Crystal  Symmetry  Theory  Result
GdOs2Si2 (gadolinium osmium silicide)  I4/mmm, No. 139  PET-OMat-S (machine-learned potential)  unit-cell volume 171.0 Å³; number of formula units Z 2
L12 ZrAl3  Pm-3m, No. 221  DFT (PBEsol)  unit-cell volume 67.37 Å³; number of atoms in the cell 4
ordered Cd0.25Zn0.75Te  I-42m, No. 121  HSE06+D3  unit cell volume 462.7 Å³; number of atoms in the cell 16
Y2Au3Zn intermetallic  Fmmm, No. 69  DFT (r2SCAN)  unit cell volume 1011 Å³; number of formula units Z 8; volume per atom 21.06 Å³
YbLu2Te4 (ytterbium lutetium telluride)  Cmmm, No. 65  r2SCAN+rVV10  unit cell volume (Z = 2) 435.4 Å³; volume per atom 31.10 Å³
Pb3MoO6 (lead molybdenum oxide)  R-3, No. 148  HSE12s  unit cell volume (hexagonal axes, 60 atoms) 980.6 Å³
MnHg2In4Pb2 intermetallic  P2/m, No. 10  DFT (r2SCAN)  unit cell volume (9 atoms) 238.0 Å³
NaScS2  P-3m1  PET-OMat-S (machine-learned potential)  unit cell volume (4 atoms) 82.75 Å³
AgAl3 intermetallic  P-6m2, No. 187  PET-OMAD-S (machine-learned potential)  volume of the unit cell (4 atoms) 64.98 Å³; volume per atom 16.25 Å³
ZrB (zirconium boride)  Pnma, No. 62  mBEEF  volume of the conventional unit cell 107.2 Å³; number of formula units Z 4
SnGeSi4  Cm, No. 8  DFT (PBEsol)  unit cell volume (12 atoms) 270.7 Å³; volume per atom 22.56 Å³
zircon-type LuPO4  I41/amd, No. 141  DFT-LDA  unit-cell volume 267.3 Å³; number of formula units Z 4
SrPbRu2O6 (strontium lead ruthenium oxide)  I-42m, No. 121  SevenNet-0 (machine-learned potential)  unit-cell volume 251.8 Å³; number of formula units Z 2; volume per atom 12.59 Å³
BaMgPd2 intermetallic  R-3m, No. 166  DFT (PBEsol)  cell volume V (hexagonal axes) 290.9 Å³; number of formula units Z 3
GdPt5B2 (gadolinium platinum boride)  Cmc21, No. 36  DFT (r2SCAN)  unit cell volume 480.0 Å³; number of formula units Z 4
Ta5Ga3C (tantalum gallium carbide)  P63/mcm, No. 193  DFT (r2SCAN)  unit cell volume (Z = 2) 271.3 Å³